Computed values

Calculations on LuVFe5Al6 (space group Imm2) with PBE yield a cell volume of 365.8 Å³ and a number of atoms in the cell of 26.

With r2SCAN, we obtain for Pt4AgAu4 (space group I4/mmm) a cell volume of 295.2 Å³ and a number of formula units Z of 2.

Calculations on Nb2Co3NiSi6 (space group R3m) with MACE-MPA-0 (machine-learned potential) yield a unit-cell volume (hexagonal axes, 36 atoms) of 512.1 Å³.

Calculations on Ca2Rh3Mg (space group R-3m) with HSE06 yield a cell volume (hexagonal axes) of 332.7 Å³ and a number of formula units Z of 3.

Calculations on CdHgSeTe (space group P3m1) with Stillinger-Weber (force field) yield a volume of the conventional unit cell of 123.6 Å³ and a number of atoms in the cell of 4.

With r2SCAN, we obtain for BaIrGa6 (space group P4/mmm) a cell volume of 160.3 Å³, a number of formula units Z of 1 and a volume per atom of 20.04 Å³.

Calculations on Cs3Mg3CH3Br8 (space group Ama2) with r2SCAN+rVV10 yield a cell volume V (Z = 4) of 1884 Å³.

Calculations on VRuCuZn (space group F-43m) with HSE06 (remark: doubtful) yield a unit cell volume (16 atoms) of 213.5 Å³.

Calculations on YScAl2O6 (space group R3) with AM05 yield a conventional cell volume (hexagonal axes, 30 atoms) of 317.9 Å³.

Calculations on InCrF3 (space group P4/mmm) with r2SCAN+U yield a unit cell volume (5 atoms) of 76.00 Å³.

Calculations on LaTe3 (space group Cmcm) with PBE+D3(BJ) yield a unit cell volume of 498.1 Å³ and a number of atoms in the cell of 16.

Calculations on Zn2Si2PSb2As (space group C2) with r2SCAN yield a conventional cell volume (16 atoms) of 378.5 Å³ and a volume per atom of 23.65 Å³.

With r2SCAN+rVV10, we obtain for Sn2MoO4 (space group P21/c) a unit cell volume (Z = 4) of 436.5 Å³.

With r2SCAN, we obtain for Ca3Ga3NbSi2O14 (space group P321) a cell volume of 282.7 Å³ and a number of formula units Z of 1.

Calculations on Au2AlTe3 (space group Cc) with r2SCAN+rVV10 yield a unit cell volume (Z = 4) of 709.7 Å³.

With r2SCAN, we obtain for Ag2CuF8 (space group P21/c) a conventional cell volume (22 atoms) of 293.5 Å³.

Calculations on tetragonal Na3SbS4 (space group P-421c) with optB88-vdW yield a conventional cell volume of 370.6 Å³, a number of atoms in the cell of 16 and a volume per atom of 23.16 Å³.

With PBE, we obtain for Hf6Co15Ni8 (space group Fm-3m) a conventional cell volume of 1485 Å³ and a number of formula units Z of 4.

Calculations on Co2PdNi (space group P-6m2) with PBEsol yield a conventional cell volume (4 atoms) of 46.68 Å³.

With r2SCAN, we obtain for Ag2HgSiSeS3 (space group Cm) a cell volume V (16 atoms) of 369.6 Å³.

Calculations on LiMg2F5 (space group P21/m) with r2SCAN yield a unit cell volume (16 atoms) of 178.7 Å³ and a volume per atom of 11.17 Å³.

Calculations on Fe3Al2VO8 (space group C2/m) with PBE+U yield a volume of the conventional unit cell of 296.5 Å³ and a number of atoms in the cell of 28.

Calculations on WPo3Se8 (space group R-3m) with rev-vdW-DF2 yield a unit cell volume (hexagonal axes, 36 atoms) of 1030 Å³.

With r2SCAN+rVV10, we obtain for CsC8Te (space group Pmmm) a unit cell volume of 481.4 Å³, a number of formula units Z of 2 and a volume per atom of 24.07 Å³.